formula  symmetry  method  result
AgPd₂La  No. 166  r2SCAN  Ag 4d orbital occupancy per atom 9.8; band center ε_4d − E_F of occupied Ag states -4.74 eV
NbScBa₂S₆  No. 166  r2SCAN  Ba 5p orbital occupancy per atom 6.0; occupied Ba 5p band center relative to the valence band maximum -12.96 eV; Sc 3d orbital occupancy per atom 1.8; Nb 4d orbital occupancy per atom 3.8; S 3p orbital occupancy per atom 4.9; occupied S 3p band center relative to the valence band maximum -2.38 eV
AlAg₂GeTe₄  No. 31  r2SCAN+rVV10  Ag 4d orbital occupancy per atom 9.9; band center ε_4d − E_F of occupied Ag states -4.33 eV; Al 3p orbital occupancy per atom 1.9; Ge 4s orbital occupancy per atom 1.7; band center ε_4s − E_F of occupied Ge states -8.48 eV; Ge 4p orbital occupancy per atom 2.2
Yb₃Ge₈  No. 2  r2SCAN  Yb 5d orbital occupancy per atom 1.9; band center ε_5d − E_F of occupied Yb states -4.08 eV; Yb 4f orbital occupancy per atom 13.7; band center ε_4f − E_F of occupied Yb states -0.32 eV; Ge 4s orbital occupancy per atom 1.3; band center ε_4s − E_F of occupied Ge states -8.46 eV
AgTlFr₂I₆  No. 225  r2SCAN+rVV10  Tl 6s orbital occupancy per atom 1.4; band center ε_6s − E_F of occupied Tl states -5.66 eV; Tl 6p orbital occupancy per atom 1.5; Ag 4d orbital occupancy per atom 9.8; band center ε_4d − E_F of occupied Ag states -3.68 eV; I 5p orbital occupancy per atom 5.4
UBr₄F  No. 87  r2SCAN+rVV10  F 2p orbital occupancy per atom 5.3; occupied F 2p band center relative to the valence band maximum -5.59 eV
DyNpPo4  Imm2  r2SCAN+rVV10  Po 6p orbital occupancy per atom 4.3; band center ε_6p − E_F of occupied Po states -2.23 eV
MgCuP₂O₇  No. 5  r2SCAN+U  Cu 3d orbital occupancy per atom 9.2; occupied Cu 3d band center relative to the valence band maximum -3.14 eV; P 3p orbital occupancy per atom 1.1; occupied P 3p band center relative to the valence band maximum -5.47 eV; O 2p orbital occupancy per atom 5.1; occupied O 2p band center relative to the valence band maximum -2.96 eV
GaAgSiO₄  No. 82  r2SCAN  Si 3p orbital occupancy per atom 0.9; occupied Si 3p band center relative to the valence band maximum -4.94 eV; O 2p orbital occupancy per atom 5.1; occupied O 2p band center relative to the valence band maximum -3.51 eV
RuCoAs₆  No. 12  r2SCAN  Co 3d orbital occupancy per atom 7.9; band center ε_3d − E_F of occupied Co states -1.50 eV; Ru 4d orbital occupancy per atom 7.5; band center ε_4d − E_F of occupied Ru states -1.91 eV; As 4s orbital occupancy per atom 1.7; band center ε_4s − E_F of occupied As states -10.62 eV
ThSe₂Cl₂  No. 12  r2SCAN+rVV10  Th 6d orbital occupancy per atom 2.2; Th 5f orbital occupancy per atom 0.6; occupied Th 5f band center relative to the valence band maximum -2.32 eV; Se 4p orbital occupancy per atom 4.2; occupied Se 4p band center relative to the valence band maximum -2.33 eV; Cl 3p orbital occupancy per atom 5.3
C₁₃H₁₈N₂O₄  No. 2  r2SCAN+rVV10  N 2p orbital occupancy per atom 2.8; occupied N 2p band center relative to the valence band maximum -6.13 eV
TaCu  Pmmn  r2SCAN  Ta 5d orbital occupancy per atom 4.1; band center ε_5d − E_F of occupied Ta states -2.49 eV; Cu 3d orbital occupancy per atom 9.6; band center ε_3d − E_F of occupied Cu states -3.66 eV
VSnTl₂Br₆  No. 14  r2SCAN+U+rVV10  V 3d orbital occupancy per atom 3.6; occupied V 3d band center relative to the valence band maximum -0.92 eV; Br 4p orbital occupancy per atom 5.4; occupied Br 4p band center relative to the valence band maximum -2.80 eV
W₂GaLiO₈  No. 13  r2SCAN  Ga 4s orbital occupancy per atom 0.5; occupied Ga 4s band center relative to the valence band maximum -5.95 eV; Ga 4p orbital occupancy per atom 0.7; occupied Ga 4p band center relative to the valence band maximum -3.96 eV; W 5d orbital occupancy per atom 3.0; occupied W 5d band center relative to the valence band maximum -3.94 eV
Ir₁₂Mn₃Cr  No. 123  r2SCAN  Cr 3d orbital occupancy per atom 5.0; band center ε_3d − E_F of occupied Cr states -2.57 eV; Mn 3d orbital occupancy per atom 5.6; band center ε_3d − E_F of occupied Mn states -2.90 eV; Ir 5d orbital occupancy per atom 7.9; band center ε_5d − E_F of occupied Ir states -3.59 eV
Bi₃Ba₆Sb  No. 14  r2SCAN+rVV10  Ba 5p orbital occupancy per atom 6.0; occupied Ba 5p band center relative to the valence band maximum -13.42 eV; Bi 6s orbital occupancy per atom 1.9; occupied Bi 6s band center relative to the valence band maximum -9.15 eV; Bi 6p orbital occupancy per atom 4.9; occupied Bi 6p band center relative to the valence band maximum -0.60 eV
CuTlPS₃  No. 14  r2SCAN  S 3p orbital occupancy per atom 4.6; occupied S 3p band center relative to the valence band maximum -2.87 eV
CuCaO₂  No. 62  r2SCAN+U  Cu 3d orbital occupancy per atom 9.3; occupied Cu 3d band center relative to the valence band maximum -3.50 eV; O 2p orbital occupancy per atom 5.3; occupied O 2p band center relative to the valence band maximum -2.37 eV
Ni₂SrGeP  No. 107  r2SCAN  P 3p orbital occupancy per atom 4.0; band center ε_3p − E_F of occupied P states -4.17 eV
NiHfP  No. 194  r2SCAN  Hf 5d orbital occupancy per atom 3.2; band center ε_5d − E_F of occupied Hf states -3.13 eV; Ni 3d orbital occupancy per atom 8.8; band center ε_3d − E_F of occupied Ni states -2.82 eV; P 3p orbital occupancy per atom 3.8; band center ε_3p − E_F of occupied P states -5.06 eV
Sc₃Sb₂Te  No. 194  r2SCAN+rVV10  Sc 3d orbital occupancy per atom 1.9; band center ε_3d − E_F of occupied Sc states -2.65 eV; Sb 5s orbital occupancy per atom 1.6; band center ε_5s − E_F of occupied Sb states -9.86 eV; Sb 5p orbital occupancy per atom 4.0; band center ε_5p − E_F of occupied Sb states -2.98 eV
SnNi₉Cr₂  No. 123  r2SCAN  Cr 3d orbital occupancy per atom 5.1; band center ε_3d − E_F of occupied Cr states -2.39 eV; Ni 3d orbital occupancy per atom 8.9; band center ε_3d − E_F of occupied Ni states -2.01 eV; Sn 5s orbital occupancy per atom 1.4; band center ε_5s − E_F of occupied Sn states -8.74 eV
MgIr2In2  Immm  r2SCAN  Ir 5d orbital occupancy per atom 8.3; band center ε_5d − E_F of occupied Ir states -2.39 eV; In 5s orbital occupancy per atom 1.2; band center ε_5s − E_F of occupied In states -6.15 eV; In 5p orbital occupancy per atom 2.2; band center ε_5p − E_F of occupied In states -3.68 eV